Calculated properties

r²SCAN run on Li8TaNb7O24 (R3) finished: electron mass (in the ab plane) = 3.0 m_e, electron mass (along c) = 1.8 m_e
TASK run on AcFI₂, tellurium replacing iodine in a sheet, 1 of 18 replaced finished: work function = 6.14 eV